DFT results

Ga2BiAs in R3m; PBEsol; 298.15 K entropy: 159.56 J/(mol K)
SnTi2 in P63/mmc; r2SCAN; 298.15 K entropy: 93.96 J/(mol K)
SiGe in P-6m2; r2SCAN; 298.15 K entropy: 49.52 J/(mol K)
BaMg2SbBi in P3m1; r2SCAN; 298.15 K entropy: 202.90 J/(mol K)